Simulation summary

formula; space group; system; theory; remark; result
yttrium cobalt phosphide Y2Co12P7; P-6, #174; -; r2SCAN; -; "ħω_p 1.42 eV; RMS Fermi velocity 1.65 ×10⁵ m/s; λ × ρ0 46.2 ×10⁻¹⁶ Ω m²; minimum unscreened plasma frequency 1.36 eV; max. plasma freq. 1.53 eV; resistivity × MFP along the best axis 39.1 ×10⁻¹⁶ Ω m²"
(1 0 0)-oriented ordered GaP0.4As0.4Sb0.2 surface; C2, #5; 13.4 Å thick film; MACE-MPA-0+D3(BJ) (machine-learned potential); -; E_surf 1.10 J m-2
RbKSiTe2S; C2/m, #12; -; r²SCAN+rVV10; -; "energy above the ground-state hull 17 meV per atom; E_coh per atom 3.40 eV/atom; D_calc 3.44 g/cm3; formation energy per atom including spin-orbit coupling -0.955 eV/atom"
scandium titanium oxide Sc2Ti2O7; Fd-3m, #227; -; r2SCAN; -; calculated electronic band gap 2.80 eV
intermetallic La3Rh7Ir2; R-3m, #166; -; r2SCAN; -; "450 nm reflectance 58 %; 550 nm reflectance 62 %; 633 nm reflectance 65 %; 650 nm reflectance 66 %"
copper manganese iron sulfide CuMnFeS4; P4_122, #91; (1 1 0) slab, Cu termination above Mn2Fe2S8; r2SCAN; -; E_surf 0.49 J m-2
beryllium fluoride BeF2; I-42d, #122; -; derived from diffusion Monte Carlo on cohesion (with LDA's fixed nodes) and from the RPA on formation and cohesion (on r²SCAN's orbitals); -; cohesive energy missed by the RPA 0.27 eV/atom
Zn2(BO3)(OH); P2_1, #4; -; r2SCAN; -; "energy above the ground-state hull 9 meV per atom; E_coh per atom 4.69 eV/atom; D_calc 3.65 g/cm3"
SrZn4Si3; P4/mmm; -; r²SCAN+SOC; -; ΔHf -0.19 eV/atom
thallium neptunium plutonium sulfide Tl2Np2PuS6; C2/m, #12; -; r²SCAN+rVV10; -; volume per atom 28.8 Å³ per atom
h-BN; P6_3/mmc, #194; C–C complex (CB–CB); HSE06; -; "total magnetic moment in charge state +2 0 μ_B; total magnetic moment in charge state +1 1 μ_B; total magnetic moment in charge state 0 0 μ_B; total magnetic moment in charge state -1 1 μ_B"
V-phase Sc2AlSi2; -; -; HSE06; doubtful: it includes the strain energy of another functional's geometry; ΔHf -0.76 eV/atom
copper bismuth oxide Cu2Bi5O12; C2/m, #12; neutral missing Bi atom (VBi) (site 2 of 3), 38-atom host supercell; PBEsol+DMFT; -; "largest screened d-shell local moment in the paramagnetic phase 0.606 μ_B; largest instantaneous d-shell magnetic moment 1.007 μ_B"
intermetallic La2Rh4AuSn3; P-4m2, #115; -; r2SCAN; -; "Vzz at the La nucleus 4.47 ×10²¹ V/m²; electric field gradient asymmetry η at the lanthanum nucleus 0.50; La quadrupolar coupling magnitude 22.3 MHz; highest NQR transition frequency for La 4.65 MHz"
intermetallic Mn2RhPt5; Pbam, #55; -; r2SCAN; -; "N(EF) with SOC 0.71 per eV per atom; atomization energy per atom with SOC 5.14 eV/atom"
intermetallic CaPd4Al6; P-6m2, #187; -; r2SCAN; -; "λ at the reflectance dip 410 nm; reflectivity at the dip wavelength 40 %"